crystal & symmetry & functional & remark & mixing energy relative to NbS₃ and VS₃ in the P1̄ structure [meV atom⁻¹] \\
\hline
niobium vanadium sulfide NbV₃S₁₂ & P1 & r2SCAN+D3(BJ) & doubtful: it includes the strain energy of another functional's geometry & 16.64 \\